DFT results

r2SCAN+U run on orthorhombic ZnFeGaO₄ (Imma) finished: one-dimensional r.m.s. amplitude of vibration of zinc atoms at 0 K = 0.040 Å, one-dimensional r.m.s. amplitude of vibration of iron atoms at 0 K = 0.039 Å, one-dimensional r.m.s. amplitude of vibration of gallium atoms at 0 K = 0.036 Å, one-dimensional r.m.s. amplitude of vibration of oxygen atoms at 0 K = 0.051 Å
r2SCAN+U run on CePaV2O8 (C2) finished: Curie transition temperature = 63 K, mean-field ordering temperature = 86 K, Curie–Weiss temperature = 77 K, magnon bandwidth = 53 meV, spin stiffness D = 95 meV Å², exchange stiffness = 0.80 pJ/m
r2SCAN with spin–orbit coupling run on ZnBeGe2N4 (I-4), electrons finished: Seebeck coefficient α for a doping density of 1e+18/cm³ at 600 K = -413 uV/K, Seebeck coefficient α for a doping density of 1e+19/cm³ at 600 K = -222 uV/K, Seebeck coefficient α for a doping density of 1e+20/cm³ at 600 K = -76 uV/K
r2SCAN run on hexagonal YMg₄Au (P-62m) finished: Y-site Vzz = 3.59 ×10²¹ V/m², quadrupole asymmetry parameter for yttrium = 0.78
r2SCAN run on orthorhombic YBiO₃ (Pnma) (remark: without LO-TO splitting) finished: ω_max(Γ) = 552 cm⁻¹
r2SCAN run on monoclinic Cu₂In₂TeS₃ (C2) (remark: signs depend on the cell's orientation) finished: piezoelectric tensor component e14 = -0.16 C m⁻², piezoelectric tensor component e16 = 0.14 C m⁻², piezoelectric tensor component e21 = 0.15 C m⁻², piezoelectric tensor component e22 = 0.03 C m⁻², piezoelectric tensor component e23 = -0.09 C m⁻², piezoelectric tensor component e25 = -0.10 C m⁻²
a dielectric-dependent hybrid with spin–orbit coupling run on β-(AlₓGa₁₋ₓ)₂O₃ (x = 0.25)/β-(AlₓGa₁₋ₓ)₂O₃ (x = 0.75) heterostructure, coherently strained to (010)-oriented β-Al₁.₅Ga₀.₅O₃ (remark: this method failed a lab check: barrier for holes) finished: VBO (β-Al₀.₅Ga₁.₅O₃ − β-Al₁.₅Ga₀.₅O₃) = 0.240 eV
PBEsol run on orthorhombic Pd₃Cu₂Ge (Cmmm) finished: crystallographic density Dx = 10.69 g/cm³, average nearest-neighbor distance = 2.584 Å, cell parameter a = 3.997 Å, cell length b = 11.71 Å, unit-cell parameter c = 3.445 Å, average nearest-neighbor distance at the 12-coordinate Pd site = 2.679 Å
PBEsol run on Pb2Sn2SeSTe2 (Pm) finished: cell volume per atom = 29.0 A^3/atom
r2SCAN run on orthorhombic Sc₄TeSe₃ (Pmmm) finished: ratio of absorption cross-section to particle volume for a small sphere suspended in water at wavelengths of 400 to 700 nm = 30 μm²/μm³, ratio of absorption cross-section to particle volume for a small sphere suspended in water at wavelengths of 700 to 1350 nm = 13 μm²/μm³
Boltzmann equation in PET-MAD, on a structure that the potential relaxed and DFT didn't, with W's mass set to 92.9 run on La6WO12 (R-3), temperature: 300, mass of: W, mass: 92.9 finished: coherence fraction κC/κL at 300 K (MLIP, BTE, one element's mass changed) = 16.37 %, Γ_4ph/Γ_total of heat-carrying modes (300 K, MLIP-based BTE, modified mass for one element) = 3.9 %, mean free path above which phonons carry half of the heat at 300 K (Boltzmann transport equation, machine-learned potential, altered mass for one element) = 29.2 nm, a-axis phonon thermal conductivity κph at T = 300 K (Boltzmann transport, machine-learned force field, one element's mass artificially changed) = 2.50 W m⁻¹ K⁻¹, b-axis lattice thermal conductivity κ_lat at 300 K with mass substitution on one element (machine-learned interatomic potential, phonon BTE) = 2.50 W m⁻¹ K⁻¹, phonon thermal conductivity in the c direction at 300 K from the Boltzmann transport equation using a machine-learned interatomic potential, with one element's mass altered = 3.14 W m⁻¹ K⁻¹
r2SCAN run on triclinic Tm₂Cu(SO₄)₂(TeO₃)₂ (P-1) (remark: 4f levels left out) finished: ΔE_hull = 0.0 meV atom⁻¹, crystallographic density Dx = 5.75 g/cm³, non-4f contribution to the total magnetic moment = 0.00 μB per formula unit, ΔEf with SOC = -1.993 eV per atom
r2SCAN+U shifted to the HSE06 gap run on RaW(PO4)2 (C2/m) finished: calculated absorption onset energy minus bandgap = 1.83 eV, energy at which direct absorption first reaches 10 per micrometre = 4.38 eV, α_dir(589 nm) = 0.047 per μm, theoretical maximum power conversion efficiency of a 0.5 μm thick solar cell from direct absorption = 2.1 %
r2SCAN run on BaAg2BS4 (I-42m) finished: stiffness coefficient c11 = 109 GPa, stiffness coefficient c12 = 63.3 GPa, stiffness coefficient c13 = 43.9 GPa, stiffness coefficient c33 = 71.9 GPa, stiffness coefficient c44 = 23.0 GPa
r2SCAN+rVV10 run on monoclinic C₁₂H₁₄Br₂SiZr (C2/c) finished: ΔE_hull = 107 meV atom⁻¹, cohesive energy (E_coh) = 4.87 eV per atom, crystallographic density Dx = 2.11 g/cm³
r2SCAN run on trigonal PbGe₇ (P3m1) (remark: metallic, and in good metals electrons carry most of the heat; the lattice part leaves out scattering by electrons, so may be too high) finished: min. optical phonon freq. at Γ (imag. as negative) = 32.64 cm⁻¹, average lattice thermal conductivity at 300 K = 11.94 W m⁻¹ K⁻¹, in-plane (⊥ c) lattice thermal conductivity at 300 K = 14.98 W m⁻¹ K⁻¹, lattice thermal conductivity in the c direction at 300 K = 5.846 W m⁻¹ K⁻¹, mean phonon thermal conductivity κph at 300 K, excluding phonon-isotope scattering = 12.93 W m⁻¹ K⁻¹
r2SCAN+rVV10 run on monoclinic Na₂ZrSn₃Se₆ (C2/m) finished: ΔE_hull = 48 meV atom⁻¹, cohesive energy (E_coh) = 3.87 eV per atom, crystallographic density Dx = 5.23 g/cm³, ΔEf with SOC = -0.956 eV per atom
r2SCAN+rVV10 run on monoclinic CuCd₂InSe₄ (Cm) finished: lowest formation energy of an AB + BA antisite defect pair = -0.06 eV
r2SCAN with HSE06 band edges run on tetragonal MgSb₂O₄ (P4₂/mbc) finished: p-type pinning level above the valence band edge = 1.02 eV, depth of the n-type pinning level below EC = 0.10 eV
r2SCAN+rVV10 run on monoclinic Sr₂NpZrS₆ (P2₁/c) finished: ΔE_hull = 24 meV atom⁻¹, cohesive energy (E_coh) = 5.42 eV per atom, crystallographic density Dx = 4.67 g/cm³, ΔEf with SOC = -2.099 eV per atom
r2SCAN run on Fe3Pd4Au (Pmma) finished: Fe-3d N(EF) per eV per Fe atom = 0.74, Pd-4d N(EF) per eV per Pd atom = 0.20, Au-5d N(EF) per eV per Au atom = 0.12
r2SCAN run on tetragonal BaGdCo₂O₅ (P4/mmm) finished: max. atomic moment = 6.89 Bohr magnetons, spontaneous magnetization = 0.00 T, unsigned degree of spin polarisation at EF = 0.00 %, energy of the lowest non-ferromagnetic order relative to the ferromagnetic state = -136 meV per magnetic atom
r2SCAN-L run on tetragonal Zr₅NbPt₂ (P-4m2) (remark: doubtful) finished: mixing enthalpy with respect to Pm-3n Nb₃Pt and Pm-3n Zr₃Pt = -2.347 meV atom⁻¹
r2SCAN run on LaAuGa3 (I4mm) finished: absorptive part of the interband relative permittivity at 3 eV = 17, absorptive part of the interband relative permittivity at 5 eV = 6.9